We ran r2SCAN+rVV10 on Y6AlS3 (P21/m) and found that its 4d orbital population per Y atom (occupied states) is 2.1, its EF-referenced center of mass of the occupied Y 4d partial DOS is -2.26 eV, its 3p orbital population per Al atom (occupied states) is 2.5, its EF-referenced center of mass of the occupied Al 3p partial DOS is -1.47 eV, its 3p orbital population per S atom (occupied states) is 4.6 and its EF-referenced center of mass of the occupied S 3p partial DOS is -5.09 eV.